Computed values

When Ag3AsSe4 (Pmn21) is calculated with r²SCAN, the conventional cell volume is 404.6 Å³ and the number of formula units Z is 2.
When Tl3Sm2TmSe6 (C2/m) is calculated with r²SCAN+rVV10, the unit cell volume is 694.6 Å³, the number of formula units Z is 2 and the volume per atom is 28.94 Å³.
When Ag2CuAsS4 (I-42m) is calculated with r²SCAN, the volume of the unit cell is 335.4 Å³ and the number of atoms in the cell is 16.
When Cd3Zr (P4/mmm) is calculated with LDA, the unit cell volume is 78.88 Å³, the number of formula units Z is 1 and the volume per atom is 19.72 Å³.